Calculated properties

We ran r²SCAN on 1T-CrSe2 and found that its magnetic moment is 2.31 μB per formula unit.